Computed values

- zinc indium telluride (ZnIn2Te4) in P-42m: PET-OMAD-S (machine-learned potential) cell volume V 230.1 Å³, number of atoms in the cell 7
- HfTi3N4 in Pm-3m: WC cell volume V 79.95 Å³, number of formula units Z 1
- BeMg4Se5 in I-4: HSE06 cell volume V 482.7 Å³, number of formula units Z 2
- ZrTiAs2 in P-3m1: r2SCAN cell volume V 77.12 Å³, number of formula units Z 1, volume per atom 19.28 Å³
- dihafnium sulfide (Hf2S) in P-3m1: r2SCAN cell volume V 57.53 Å³, number of atoms in the cell 3, volume per atom 19.18 Å³
- WMo3P6SbAs in Cm: HSE06 cell volume V 371.9 Å³, number of formula units Z 2
- CaLiBi in I4/mmm: optB86b-vdW cell volume V 326.8 Å³, number of atoms in the cell 12
- B2 CuZn: r2SCAN+rVV10 cell volume V (2 atoms) 24.54 Å³
- cubic lead scandium niobate: PBEsol cell volume V (40 atoms) 529.7 Å³, volume per atom 13.24 Å³
- Y2CoIn in Cmcm: r2SCAN cell volume V 385.6 Å³, number of formula units Z 4
- KPb4LaF12 in Cmmm: r2SCAN cell volume V (36 atoms) 619.2 Å³, volume per atom 17.20 Å³
- Sc2InGaO6 in R3: SevenNet-l3i5+D3(BJ) (machine-learned potential) cell volume V (hexagonal axes) 347.9 Å³, number of formula units Z 3